First-principles data

Q: What does hybrid DFT (HSE06) give for YPdF₅ [P-1, triclinic]?
A: The calculated direct band gap is 3.85 eV and the calculated Eg (with SOC) is 3.71 eV.

Task: estimate the PET-MAD-S 1.6 (machine-learned potential) result for RaBaSrSe₃ [C2/m, monoclinic].
Answer: incompressibility 38 GPa

Q: What does DFT (r2SCAN) give for Nb₄CoNi [I422, tetragonal]?
A: The vibrational contribution to the free energy at 50 K is 33 meV atom⁻¹, the vibrational contribution to the free energy at 100 K is 30 meV atom⁻¹, the vibrational contribution to the free energy at 200 K is 13 meV atom⁻¹, the vibrational contribution to the free energy at 298 K is -14 meV atom⁻¹, the vibrational contribution to the free energy at 600 K is -141 meV atom⁻¹ and the vibrational contribution to the free energy at 1000 K is -368 meV atom⁻¹.

Q: What does SCAN give for Sr₂Pd [I4/mcm, tetragonal]?
A: The formation energy from the elements is -0.44 eV atom⁻¹.